DFT results

Within DFT-r2SCAN, hexagonal Pd2SbTe (P-6m2, #187) is found to have a permittivity at 633 nm (ε1) of -13 and a permittivity at 633 nm (ε2) of 15.
CsHIF (Cm) was studied in r2SCAN+rVV10, where its field gradient Vzz (F) equals 21.5 ×10²¹ V/m² and its field gradient's asymmetry (F) equals 0.05.
Within r2SCAN+rVV10, a-Al0.53Hf0.29Si0.18O1.73 (remark: a learned potential made the glass) is found to have an electronic dielectric constant of 3.18 and a static dielectric constant of 10.7.
Substitutional zinc on the copper site next to hydrogen at an interstitial site in cuprite (Cu2O) was studied in DFT-r2SCAN, where its binding energy (positive if they attract) (Zn_Cu(+1) + H_i(+1) → Zn_Cu–H_i(+2)) equals -0.23 eV, its binding energy (positive if they attract) (Zn_Cu(+1) + H_i(0) → Zn_Cu–H_i(+1)) equals 0.39 eV and its binding energy (positive if they attract) (Zn_Cu(0) + H_i(0) → Zn_Cu–H_i(0)) equals 0.88 eV.
tetragonal Hf4Pd15In (P4/mmm, #123) was studied in DFT-r2SCAN, where its field gradient Vzz (In) equals 1.54 ×10²¹ V/m², its field gradient's asymmetry (In) equals 0.00, its quadrupole coupling size (In) equals 28.7 MHz and its highest NQR line (In) equals 4.79 MHz.
orthorhombic Ti2TaW3 (Cmmm, #65) was studied in EAM (force field) (remark: without LO-TO splitting), where its highest zone-center phonon frequency equals 278 cm⁻¹.
A vacancy in open-framework Si (Si24) (site 8f at 0 0.03 0.09, in the growth that favours it most) was studied in r2SCAN with HSE06 band edges (remark: In silicon so small a cell misses the pairing of the vacancy's bonds, so +1 comes out stable, which it isn't, and in r2SCAN the levels were 0.4 eV off), where its formation energy with Fermi level at valence band top (charge +1) equals 3.75 eV, its formation energy with Fermi level at valence band top (charge 0) equals 3.70 eV, its formation energy with Fermi level at valence band top (charge -1) equals 4.42 eV, its formation energy with Fermi level at valence band top (charge -2) equals 5.64 eV and its formation energy with Fermi level at valence band top (charge -3) equals 7.14 eV.
Within a symmetry test for piezoelectricity, tetragonal Ca2FeO3Br (P4/nmm, #129) is found to have a largest coupling of a longitudinal thickness vibration of 0.0 %, a largest longitudinal piezoelectric strain coefficient of 0.0 pC/N, a size of the longitudinal piezoelectric coefficient d along c of 0.0 pC/N, a largest longitudinal piezoelectric stress coefficient of 0.00 C/m², a largest transverse coefficient e31,f of a clamped film of 0.00 C/m² and a largest longitudinal piezoelectric voltage coefficient of 0.0 mV m/N.
Within rev-vdW-DF2, rhombohedral Ag2TeCl6 (R-3, #148) (remark: doubtful) is found to have a hole mass (harmonic mean over directions) of 1.824 m_e.
the triclinic LiNb2O5(-112) surface (P1, #1) was studied in DFT-r2SCAN (remark: perhaps lowered by a distortion), where its surface energy equals 1.01 J/m².
tetragonal La2Rh3IrSb4 (P-4m2, #115) was studied in DFT-r2SCAN (remark: metallic, and in good metals electrons carry most of the heat), where its bulk over shear modulus equals 3.28, its longitudinal sound speed equals 4.27 km/s, its transverse sound speed equals 1.99 km/s, its mean sound speed equals 2.24 km/s, its Debye temperature equals 239 K and its minimum lattice thermal conductivity equals 0.59 W/(m K).
tetragonal NiInTeO6 (P4_2nm, #102) (at 600 K) was studied in r2SCAN+U, where its median free path (heat carriers) equals 10 nm, its median speed (heat carriers) equals 3.0 km/s and its median lifetime (heat carriers) equals 3.2 ps.